Calculations on Sr2GaTiS5 [Cmc21] with r2SCAN shifted to the HSE06 gap yield a linear absorption coefficient (direct transitions, 589 nm) of 0.00 per μm and an ideal solar cell efficiency η (thickness L = 0.5 μm, direct absorption) of 8.4 %.
With r2SCAN+rVV10 shifted to the HSE06 gap, we obtain for cubic Au$_{3}$InTiTe$_{4}$ [P$\bar{4}$3m, cubic] a linear absorption coefficient (direct transitions, 589 nm) of 42 per μm and an ideal solar cell efficiency η (thickness L = 0.5 μm, direct absorption) of 24.9 %.